Computed values

Within PET-OMAD-S (machine-learned potential), CuAg [Pmmn] is found to have a lowest q = 0 optical phonon frequency ν_opt (minus sign if imaginary) of 77.22 1/cm, a mean linear expansion coefficient α at 300 K of 17.26 ×10⁻⁶ K⁻¹, a Gruneisen gamma at 300 K of 2.433, a Cp at 300 K of 49.82 J/(mol K) and an entropy at 298.15 K of 76.06 J/(mol K).

LaYCo2Si2 [P4mm] was studied in r²SCAN, where its E_coh equals 5.14 eV atom⁻¹, its DOS at the Fermi level equals 0.36 per eV per atom, its γ_band equals 5.16 mJ/(mol K²) and its theoretical density equals 5.89 g/cm3.

Within PET-MAD, harmonic, on a structure that the potential relaxed and DFT didn't, GaTiSbO6 [P21212] is found to have a MLIP ratio of the top to the bottom of the first phonon gap (1 if gapless) of 1, a ZPE (MLIP) of 72.9 meV atom⁻¹ and a S_vib (298 K, MLIP) of 151.2 J/(mol K).

Within r²SCAN, BaMg2InGa [I4mm] is found to have a formation energy relative to the convex hull of 3 meV atom⁻¹, an E_coh of 2.54 eV atom⁻¹, a DOS at the Fermi level of 0.42 per eV per atom, a γ_band of 5.00 mJ/(mol K²) and a theoretical density of 4.42 g/cm3.

LaPd6Al12 [R-3m] was studied in r²SCAN, where its formation energy relative to the convex hull equals 99 meV atom⁻¹, its E_coh equals 4.42 eV atom⁻¹, its DOS at the Fermi level equals 0.32 per eV per atom, its γ_band equals 14.2 mJ/(mol K²) and its theoretical density equals 5.65 g/cm3.

BaCu2Te2 [Pnma] was studied in r2SCAN, harmonic, where its lattice vibrational entropy (r2SCAN, T = 298 K) equals 230.5 J/(mol K), its highest optical phonon frequency at the Gamma point calculated with r2SCAN without LO/TO splitting equals 165 1/cm, its largest imaginary phonon frequency (r2SCAN, given as negative, 0 if none) equals 0 1/cm, its lowest zone-center optical phonon frequency from r2SCAN (imaginary modes shown as negative) equals 19 1/cm, its ⟨ωph⟩ (r2SCAN) equals 98 1/cm and its r2SCAN ZPE equals 18.3 meV atom⁻¹.

Within PBEsol+DMFT, Fe4IrAl5(110) surface [P4/mmm] (8.2 Å film) is found to have a Sommerfeld constant of 138.3 mJ/(mol K²).

D019 MoCo3 was studied in r²SCAN, where its formation energy relative to the convex hull equals 102 meV atom⁻¹, its E_coh equals 4.85 eV atom⁻¹, its DOS at the Fermi level equals 0.69 per eV per atom, its γ_band equals 6.52 mJ/(mol K²) and its theoretical density equals 9.82 g/cm3.

Within r²SCAN, Ta5Mo4Fe [P4/mmm] is found to have a formation energy relative to the convex hull of 19 meV atom⁻¹, an E_coh of 6.86 eV atom⁻¹, a DOS at the Fermi level of 0.54 per eV per atom, a γ_band of 12.7 mJ/(mol K²), a theoretical density of 13.75 g/cm3 and a ΔHf (incl. SOC) of -0.168 eV atom⁻¹.

Within r2SCAN+rVV10, amorphous Ti85Hf15 oxide (remark: a learned potential made the glass) is found to have a S_vib(300 K) of 2.10 k_B per atom and a ZPVE of 74.0 meV atom⁻¹.

Pd5Bi [Cmmm] was studied in r²SCAN, where its formation energy relative to the convex hull equals 15 meV atom⁻¹, its E_coh equals 3.98 eV atom⁻¹, its DOS at the Fermi level equals 0.54 per eV per atom, its γ_band equals 7.62 mJ/(mol K²), its theoretical density equals 12.52 g/cm3 and its ΔHf (incl. SOC) equals -0.141 eV atom⁻¹.

Ca6MgAg5 [P2/m] was studied in r²SCAN, where its formation energy relative to the convex hull equals 52 meV atom⁻¹, its E_coh equals 2.61 eV atom⁻¹, its DOS at the Fermi level equals 0.87 per eV per atom, its γ_band equals 24.5 mJ/(mol K²) and its theoretical density equals 4.29 g/cm3.

Within PBEsol+DMFT, RhPt3 [Pm-3m] (+1.2% biaxial strain in the (001) plane) is found to have a Sommerfeld constant of 21.096 mJ/(mol K²).

Within r²SCAN, Mg2RhAu4 [I4/mmm] is found to have a formation energy relative to the convex hull of 31 meV atom⁻¹, an E_coh of 3.62 eV atom⁻¹, a DOS at the Fermi level of 0.33 per eV per atom, a γ_band of 5.46 mJ/(mol K²), a theoretical density of 12.37 g/cm3 and a ΔHf (incl. SOC) of -0.415 eV atom⁻¹.

Within PBEsol+DMFT, orthorhombic VIr is found to have a Sommerfeld constant of 4.724 mJ/(mol K²).

Within r²SCAN, PdAu2Bi2 [C2/m] is found to have a formation energy relative to the convex hull of 70 meV atom⁻¹, an E_coh of 3.18 eV atom⁻¹, a DOS at the Fermi level of 0.45 per eV per atom, a γ_band of 5.30 mJ/(mol K²), a theoretical density of 13.8 g/cm3 and a ΔHf (incl. SOC) of -0.021 eV atom⁻¹.